formula	space group	functional	optical dielectric constant (real part, 633 nm)	dielectric loss factor ε″ at 633 nm wavelength
LaCo4	I4/mmm	DFT-r2SCAN	-2.0	19
Mn2Pd3	No. 139	DFT-r2SCAN	2.5	31
cubic germanium(II) sulfide	No. 225	DFT-r2SCAN	18	40
Pd12PtBi3	No. 123	DFT-r2SCAN	-6.9	33
YPd4In2Ga	No. 166	DFT-r2SCAN	-4.8	8.7
Lu2Ni2In	No. 127	DFT-r2SCAN	-3.3	17
BaZnInBi2	No. 12	r²SCAN+rVV10	4.8	19
YMgZn4	P6/mmm	DFT-r2SCAN	-3.4	10
ScAl2	P63/mmc	DFT-r2SCAN	-1.1	32
Ba2NiIr	R3m	r²SCAN+rVV10	1.5	14
CaMg2Cu	P4/nmm	DFT-r2SCAN	-18	9.9
Ba2Mg3Cd	P63/mmc	DFT-r2SCAN	-11	13
HfPdGa2	No. 62	DFT-r2SCAN	12	28
Y2Ir3AlSi4	No. 115	DFT-r2SCAN	-4.2	15
SnBi2Te	No. 129	r²SCAN+rVV10	-28	26
Y2CoIrAl	No. 44	DFT-r2SCAN	0.55	19